Simulation summary

DyRuSi in Pnma was studied in PBE, where its conventional cell volume equals 215.4 Å³ and its number of formula units Z equals 4.
Ac₃Bi₂ in R-3m, #166 was studied in optB86b-vdW, where its volume of the unit cell (hexagonal axes, 15 atoms) equals 648.9 Å³ and its volume per atom equals 43.26 Å³.
Within PBEsol, Al₂TeSe₄ in I4/m, #87 is found to have a unit cell volume (14 atoms) of 351.2 Å³.
MgAg2SnSSe3 in Cm was studied in HSE06, where its unit cell volume (16 atoms) equals 426.8 Å³.
SnPb₃S₃Se in Pmmm, #47 was studied in HISS+SOC, where its volume of the unit cell (8 atoms) equals 210.7 Å³.
Within r2SCAN, HfTa₂Fe₃ in P4/mmm, #123 is found to have a unit-cell volume of 88.74 Å³, a number of formula units Z of 1 and a volume per atom of 14.79 Å³.
Within r²SCAN+U, Li₄Fe₃GaO₈ in R-3m, #166 is found to have a conventional cell volume (hexagonal axes, Z = 3) of 435.4 Å³.
Within r²SCAN+rVV10, Y₅Bi₄Sb in Immm, #71 is found to have a unit-cell volume (Z = 2) of 616.2 Å³.
Ti2RuO in P4/mmm was studied in r2SCAN, where its volume of the conventional unit cell (Z = 1) equals 53.64 Å³ and its volume per atom equals 13.41 Å³.
TaNbN2 in Pmm2 was studied in PBE, where its volume of the conventional unit cell equals 43.76 Å³, its number of formula units Z equals 1 and its volume per atom equals 10.94 Å³.
Within PBE, rock-salt BaS in Fm-3m, #225 is found to have a volume of the conventional unit cell (Z = 4) of 265.4 Å³ and a volume per atom of 33.17 Å³.
Al6P5As in P3m1 was studied in PET-OMat-S (machine-learned potential), where its unit cell volume equals 255.6 Å³ and its number of atoms in the cell equals 12.